Compound & Space group & Functional & Powder SHG coefficient [pm/V] & Largest nonlinear optical coefficient d with fundamental and second harmonic polarised in the same direction [pm/V] \\
\hline
Ba$_{3}$Sn$_{2}$ & P4$_{3}$2$_{1}$2, tetragonal & r²SCAN & 0.00 & 0.00 \\